Simulation summary

- SrGeSi3O9 [P-6c2]: r²SCAN ρ 3.70 g/cm³, decomposition energy (negative if stable) 0 meV/atom, energy of cohesion 6.08 eV per atom
- AgAuTe<sub>2</sub> [P-3m1]: r2SCAN+rVV10 ρ 9.48 g/cm³, decomposition energy (negative if stable) 127 meV/atom, energy of cohesion 2.95 eV per atom, density of states at the Fermi level 0.55 per eV per atom
- Mn3CrSe4 [Pmn21]: r²SCAN ρ 4.45 g/cm³, decomposition energy (negative if stable) 104 meV/atom, energy of cohesion 3.70 eV per atom
- Cs<sub>3</sub>Fe<sub>3</sub>O<sub>4</sub>(SeO<sub>3</sub>)<sub>2</sub> [C2]: GGA-PBE ρ 3.45 g/cm³, decomposition energy (negative if stable) 5 meV/atom, energy of cohesion 4.29 eV per atom